First-principles data

Ca3PtP2 (Pnma) by r²SCAN shifted to the HSE06 gap => computed E_onset − Eg 0.17 eV, lowest photon energy with direct absorption coefficient α_dir ≥ 10 μm⁻¹ 1.52 eV, α_dir(589 nm) 24 per μm, photovoltaic efficiency limit of a 0.5 μm film from direct optical transitions 10.7 %